r2SCAN meta-GGA run on orthorhombic CuPtPd2 [Cmmm, no. 65], interstitial hydrogen atom finished: Eb of one added H atom = -0.06 eV, volume change on inserting one H atom = 2.9 Å³, total magnetic moment of the cell with one extra H atom relative to the pristine cell = 0.00 μB
r2SCAN meta-GGA run on cubic Mg23Nd6 [Fm-3m, no. 225], interstitial hydrogen atom (remark: 4f moments left out) finished: Eb of one added H atom = 0.82 eV, volume change on inserting one H atom = 1.1 Å³, total magnetic moment of the cell with one extra H atom relative to the pristine cell = 0.79 μB